Crystal; Space group; Method; Result
Ag4Zn; C2/m; MACE-MPA-0 (machine-learned potential); "cell volume 173.6 Å³; number of atoms in the cell 10"
K2HgBiF6; Fm-3m; PET-MAD-S 1.6 (machine-learned potential); "cell volume 850.6 Å³; number of formula units Z 4"
Sc2Ta4O2Se11; P-1; r2SCAN+rVV10; cell volume (19 atoms) 440.8 Å³
CaCuF4; I4/mcm; r2SCAN+U; cell volume (24 atoms) 298.6 Å³
Ba4Ga4SnSe12; P-421c; r2SCANh; "cell volume 1237 Å³; number of formula units Z 2"
YClBr2; C2/m; DFT-LDA; "cell volume 496.1 Å³; number of formula units Z 4; volume per atom 31.01 Å³"
ClF5; P4/n; DFT (r2SCAN); cell volume (12 atoms) 178.9 Å³
Fe2Sc2Te5; Cmc21; DFT (r2SCAN); "cell volume 877.3 Å³; number of atoms in the cell 36; volume per atom 24.37 Å³"